Calculated properties

Task: estimate the r²SCAN result for Sc2NbGa3 (Cmmm).
Answer: EFG V<sub>zz</sub> (Sc) -0.86 ×10²¹ V/m², EFG asymmetry parameter η at the Sc site 0.54, absolute value of eQV_zz/h at the scandium nucleus 4.60 MHz, Sc NQR frequency ν<sub>NQR</sub> (highest line) 0.955 MHz, EFG V<sub>zz</sub> (Nb) 4.55 ×10²¹ V/m² and EFG asymmetry parameter η at the Nb site 0.98